compound, symmetry, theory, remark, result
Cs2Cu2S2Se2Sn, "Ima2, #46", r2SCAN+rVV10, -, magnetic moment 0.00 μB per formula unit
AgScIr2O6, R3, r2SCAN, the magnetic order is undecided, net magnetic moment 2.0 μB per formula unit
Ga3Ru4Zr2, "C2/m, #12", r2SCAN, -, magnetic moment per formula unit 0.32 μB
nickel gallium sulfide, "P-3m1, #164", vdW-DF-cx, doubtful: the smearing may have much effect on the result; other calculations of this phase find no net moment, net moment m per formula unit 1.45 μ_B
C2Li3N3O, "R3m, #160", HSE06, -, total spin moment 0.00 μB/formula unit
Ti2CuSn, Ama2, r2SCAN, -, net magnetic moment 0.00 μB/formula unit
Hg2INaO2, "P6222, #180", r2SCAN+rVV10, -, net magnetic moment 0.00 μB per formula unit
MnB4, Pnnm, HSE06, other calculations of this phase find no net moment, total magnetic moment per formula unit 0.74 μB
CaMnAs, P4/nmm, PBE, -, magnetic moment 0.00 μB per formula unit
Be4IrPt, "P6222, #180", r2SCAN, -, magnetic moment 0.00 μB/formula unit
K2VBr2Cl4, I4/m, r2SCAN+U+rVV10, -, net moment per formula unit 1.00 μB
lithium molybdate, "Pnma, #62", r2SCAN, -, total magnetic moment 0.00 μB/formula unit
BaGeTeO6, P312, HSEsol, -, net moment per formula unit 0.00 μB
GdPd, "Cmcm, #63", LDA, in its own antiferromagnetic order, net moment 0.00 μB/formula unit
Se4TaTi2, "C2/m, #12", r2SCAN, the magnetic order is undecided, total magnetic moment 0.78 μB per formula unit
NiTa8C4S8, R-3m, r2SCAN, -, magnetic moment per formula unit 1.66 μB
Ba2Pt9Ag2Cd6, R-3m, r2SCAN, -, net magnetic moment 0.00 μB per formula unit
C4ReSc2Ta, "Immm, #71", PBE, -, magnetic moment 0.00 μB/formula unit
Na2(N3)(OCN), R3m, r2SCAN, -, total magnetic moment 0.00 μB/formula unit
FeNi2O6Sb, "R3, #146", HSE06, -, net moment 0.00 μB/formula unit
Cs2Li2Te4Ti, "Ibam, #72", PBE, -, total spin moment per formula unit 0.00 μB
B4Fe2Mo, "Immm, #71", LAK, other calculations of this phase find no net moment, magnetic moment 2.95 μB per formula unit
HfTe3Tl2, "P21/m, #11", r2SCAN+rVV10, -, magnetic moment 0.00 μB per formula unit
hafnium nitride iodide, "R-3m, #166", HSE06+D3, -, magnetic moment 0.00 μB per formula unit
CuMn2NbO6, "R3, #146", r2SCAN+rVV10, another spin order may be lower, total spin moment 2.0 μB per formula unit
TmSb, Fm-3m, r2SCAN+rVV10, 4f moments left out, total magnetic moment per formula unit 0.00 μB
AgCoF6Ni, "Cccm, #66", r2SCAN+U, -, total spin moment 0.00 μB per formula unit
Zr8B5AsN4, R-3m, r2SCAN, the magnetic order is undecided, total magnetic moment 0.17 μB/formula unit
FeO2Tl, "I-4, #82", r2SCAN+U, -, net moment 0.6 μB/formula unit
VRuTaO6, P42nm, r2SCAN, doubtful, total magnetic moment 0.00 μB per formula unit
CuAlGeSiN4, Pc, r2SCAN, -, total spin moment 0.00 μB/formula unit
Fe6GeNi, "C2/m, #12", r2SCAN, -, net moment 17.15 μB/formula unit